DFT results

| Crystal | Symmetry | Method | Result |
|---|---|---|---|
| Pt2Ge | P63/mmc | DFT-PBEsol | volume of the unit cell (6 atoms) 91.80 Å³ |
| CdHgSSe | P3m1 | Stillinger-Weber (force field) | unit-cell volume 105.5 Å³; number of formula units Z 1 |
| La2O2BrI | P4mm | DFT (LDA) | volume of the conventional unit cell 132.8 Å³; number of atoms in the cell 6; volume per atom 22.14 Å³ |
| HfSnPtS6 | #149 | rVV10 | volume of the unit cell (9 atoms) 203.1 Å³ |
| Sr4CoO5 | #166 | r²SCAN+U | volume of the unit cell (hexagonal axes) 528.0 Å³; number of atoms in the cell 30; volume per atom 17.60 Å³ |
| SrAl2O4 | #62 | rigid-ion Morse (force field) | unit-cell volume (28 atoms) 287.1 Å³; volume per atom 10.25 Å³ |
| Si | Pm-3m | DFT (LDA) | cell volume 15.61 Å³; number of atoms in the cell 1 |
| MgZn2S2Se | #156 | r²SCAN+D3(BJ)-ATM | volume of the conventional unit cell (Z = 2) 256.7 Å³; volume per atom 21.39 Å³ |